compound; space group; functional; result
NaIn2SbTe2; I-4m2; TM; "volume of the conventional unit cell 440.3 Å³; number of atoms in the cell 12"
trigonal TlHgNbBr6; P-31c; r2SCAN+rVV10; "conventional cell volume 629.5 Å³; number of atoms in the cell 18; volume per atom 34.97 Å³"
cubic PbLa2O4; Fd-3m; DFT (r2SCAN); "conventional cell volume 1104 Å³; number of atoms in the cell 56"
hexagonal NiCo6Ge; P-6m2; SevenNet-l3i5 (machine-learned potential); "unit-cell volume 89.61 Å³; number of formula units Z 1; volume per atom 11.20 Å³"
tetragonal Mg3Ag4Al; I4/mmm; PET-MAD-S 1.6 (machine-learned potential); unit-cell volume (Z = 2) 278.6 Å³
rhombohedral Ga7PAs6; R3; r2SCAN+D3(BJ); "unit cell volume (hexagonal axes) 925.7 Å³; number of atoms in the cell 42"
Ba2SrCaO4; P4/mmm; rSCAN; "conventional cell volume 149.3 Å³; number of formula units Z 1; volume per atom 18.66 Å³"
Zr2Ni3CuAl2; P3m1; DFT (r2SCAN); unit-cell volume (8 atoms) 117.4 Å³
hexagonal SiC; P63/mmc; GFN1-xTB (tight binding); cell volume (4 atoms) 38.25 Å³
rhombohedral Mn3Ge2; R-3m; DFT (r2SCAN); "unit cell volume (hexagonal axes) 452.4 Å³; number of atoms in the cell 30"
rhombohedral GaB4N3As2; R3m; GFN1-xTB (tight binding); unit cell volume (hexagonal axes, Z = 3) 307.2 Å³
cubic ReTeSe; F-43m; DFT (r2SCAN); volume of the unit cell (Z = 16) 1090 Å³
orthorhombic HfZrTi2O8; C222; DFT (r2SCAN); "unit cell volume 306.7 Å³; number of formula units Z 2"
cubic BP; -; LAK; volume of the conventional unit cell (8 atoms) 94.47 Å³
h-BN; P63/mmc; r2SCAN+rVV10; "volume of the conventional unit cell 35.39 Å³; number of atoms in the cell 4; volume per atom 8.847 Å³"
rhombohedral Pb4SSeTe2; R-3m; B3LYP+SOC; "unit-cell volume (hexagonal axes) 792.3 Å³; number of formula units Z 3"
CsNiCl3; P63/mmc; PET-OMat-S (machine-learned potential); unit-cell volume (10 atoms) 277.4 Å³
tetragonal Al2Te3; I41md; DFT (PBEsol); "unit-cell volume 688.5 Å³; number of atoms in the cell 20"
rhombohedral V3Nb3Ir2; R32; DFT (PBEsol); unit cell volume (hexagonal axes, Z = 3) 360.5 Å³
alpha-P4S3; -; r2SCANh; "unit cell volume 1517 Å³; number of atoms in the cell 56"
orthorhombic LiGe2N3; Cmc21; DFT (PBEsol); "cell volume V 265.8 Å³; number of formula units Z 4; volume per atom 11.07 Å³"
Y8ThC2N4F6; C2/m; DFT (r2SCAN); cell volume (Z = 2) 621.2 Å³
tetragonal SrAg5Zn; I-4m2; DFT (PBEsol); unit-cell volume (Z = 2) 267.9 Å³
hexagonal Cu4S5; P63/mmc; DFT (r2SCAN); "cell volume 306.4 Å³; number of formula units Z 2"